According to MACE-MPA-0 (machine-learned potential), GaAl2 (C2/c, No. 15) has a conventional cell volume of 202.4 Å³ and a number of formula units Z of 4.

According to WC, Pt3Al (Pm-3m) has a volume of the unit cell of 58.69 Å³ and a number of formula units Z of 1.

At the HISS level, Ga3BN3P (P3m1) shows a volume of the unit cell of 90.82 Å³ and a number of atoms in the cell of 8.

At the r²SCAN level, CsBaPd4As4 (P4/mmm, No. 123) shows a conventional cell volume of 242.7 Å³, a number of formula units Z of 1 and a volume per atom of 24.27 Å³.

At the r²SCAN level, Ti2AlB6 (P6/mmm, No. 191) shows a cell volume V of 76.59 Å³ and a number of formula units Z of 1.

According to r²SCAN, HfAl7 (Fm-3m, No. 225) has a unit cell volume of 531.2 Å³ and a number of formula units Z of 4.

At the GGA-PBEsol level, rocksalt scandium(III) nitride (Fm-3m, No. 225) shows a cell volume V of 88.99 Å³ and a number of atoms in the cell of 8.

At the r²SCAN level, La2PdPtP2 (P-6m2, No. 187) shows a unit cell volume of 127.0 Å³ and a number of atoms in the cell of 6.

According to rigid-ion Morse (force field), strontium titanium trioxide (SrTiO3) (Amm2, No. 38) (remark: doubtful) has a cell volume of 120.7 Å³ and a number of formula units Z of 2.

According to r²SCAN, Nb2GaGe2Si (Pmma, No. 51) has a volume of the conventional unit cell (12 atoms) of 193.0 Å³.

According to r²SCAN, Mn2CoSi3 (Cmmm, No. 65) (remark: not the ground state) has a cell volume V (12 atoms) of 160.5 Å³ and a volume per atom of 13.37 Å³.

According to r²SCAN, Si3C (Imm2) has a unit cell volume (Z = 4) of 239.5 Å³.

According to GGA-PBE, alpha-molybdic anhydride (Pnma, No. 62) (remark: it relaxed far from the starting structure) has a volume of the unit cell (16 atoms) of 242.9 Å³.

According to rev-vdW-DF2, SnPt2S4Se2 (P3m1, No. 156) has a cell volume V of 186.1 Å³ and a number of formula units Z of 1.

According to GGA-PBEsol, Cu2GaAlS4 (I-4, No. 82) has a cell volume V (16 atoms) of 290.8 Å³ and a volume per atom of 18.18 Å³.

At the PET-OMat-S (machine-learned potential) level, B1 yttrium(III) nitride shows a volume of the conventional unit cell (8 atoms) of 117.9 Å³ and a volume per atom of 14.74 Å³.

According to GGA-PBEsol, SrLa2BeN3 (P4/mmm, No. 123) has a cell volume V of 117.3 Å³ and a number of formula units Z of 1.

At the HSE level, CsLaTe2 (R3m) shows a cell volume V (hexagonal axes, 12 atoms) of 525.4 Å³ and a volume per atom of 43.78 Å³.

At the GGA-PBE level, osmium (Os) (P63/mmc, No. 194) shows a volume of the conventional unit cell (2 atoms) of 28.56 Å³.

At the GGA-PBE level, HfTiGe2Si2 (C2, No. 5) shows a unit cell volume of 193.9 Å³ and a number of formula units Z of 2.

According to PET-OMat-S (machine-learned potential), CdSn3Te4 (Pm-3m, No. 221) has a unit cell volume of 254.5 Å³, a number of formula units Z of 1 and a volume per atom of 31.82 Å³.

According to r²SCAN, Mg4NiRhCo2Sb4 (I222) has a volume of the unit cell of 447.9 Å³ and a number of atoms in the cell of 24.

According to PET-OMat-S+D3(BJ) (machine-learned potential), MgHgTe2 (P-4m2) has a volume of the conventional unit cell of 136.0 Å³ and a number of formula units Z of 1.

According to r²SCAN, LaAuIn (P-62m, No. 189) has a volume of the unit cell of 229.0 Å³ and a number of atoms in the cell of 9.